Q: What does DFT (r2SCAN) give for FeCoNi3 (I4mm)?
A: The conventional cell volume (Z = 2) is 108.3 Å³.

Q: What does DFT (r2SCAN) give for BaSr2Ag3 (P4/mmm)?
A: The cell volume is 186.1 Å³ and the number of formula units Z is 1.

Q: What does hybrid DFT (HSE06) give for ZrScB4 (P6/mmm)?
A: The unit cell volume is 60.40 Å³, the number of atoms in the cell is 6 and the volume per atom is 10.07 Å³.

Q: What does PET-OMat-S (machine-learned potential) give for AgRu (Pm-3m)?
A: The volume of the unit cell is 31.32 Å³ and the number of formula units Z is 1.